r²SCAN+rVV10 gives Nb3BrCl7 (Cm, monoclinic) a field gradient Vzz (Br) of 9.69 ×10²¹ V/m², a field gradient's asymmetry (Br) of 0.00, a quadrupole coupling size (Br) of 72.3 MHz and a highest NQR line (Br) of 36.2 MHz.
r²SCAN+rVV10 predicts that Cs2AlCl5 (P21/c, monoclinic) has a field gradient Vzz (Al) of -0.39 ×10²¹ V/m², a field gradient's asymmetry (Al) of 0.32, a quadrupole coupling size (Al) of 1.38 MHz and a highest NQR line (Al) of 0.406 MHz.
r²SCAN predicts that LaAu4Ga (Cmcm) has a field gradient Vzz (La) of -6.51 ×10²¹ V/m², a field gradient's asymmetry (La) of 0.24, a quadrupole coupling size (La) of 32.4 MHz, a highest NQR line (La) of 6.91 MHz, a field gradient Vzz (Ga) of -3.49 ×10²¹ V/m² and a field gradient's asymmetry (Ga) of 0.48.
r²SCAN gives Nb4AuSnB2 (P-6m2) a field gradient Vzz (Sn) of -30.6 ×10²¹ V/m², a field gradient's asymmetry (Sn) of 0.00, a field gradient Vzz (B) of -0.07 ×10²¹ V/m² and a field gradient's asymmetry (B) of 0.00.
r²SCAN+rVV10 predicts that Na3Tl3CdCl8 (R-3m, rhombohedral) has a field gradient Vzz (Cd) of 0.96 ×10²¹ V/m² and a field gradient's asymmetry (Cd) of 0.00.
r²SCAN gives ScGa2 (Cmmm, orthorhombic) a field gradient Vzz (Sc) of -0.45 ×10²¹ V/m², a field gradient's asymmetry (Sc) of 0.73, a quadrupole coupling size (Sc) of 2.37 MHz and a highest NQR line (Sc) of 0.480 MHz.
r²SCAN+rVV10 gives C4H10I3NZr (P-1, triclinic) a field gradient Vzz (N) of 5.72 ×10²¹ V/m², a field gradient's asymmetry (N) of 0.52, a quadrupole coupling size (N) of 2.83 MHz, a highest NQR line (N) of 2.49 MHz, a field gradient Vzz (Zr) of -10.5 ×10²¹ V/m² and a field gradient's asymmetry (Zr) of 0.69.
r²SCAN+rVV10 gives HgSbP (P3m1) a field gradient Vzz (Sb) of -5.37 ×10²¹ V/m², a field gradient's asymmetry (Sb) of 0.00, a quadrupole coupling size (Sb) of 70.5 MHz, a highest NQR line (Sb) of 21.2 MHz, a field gradient Vzz (P) of -0.38 ×10²¹ V/m² and a field gradient's asymmetry (P) of 0.00.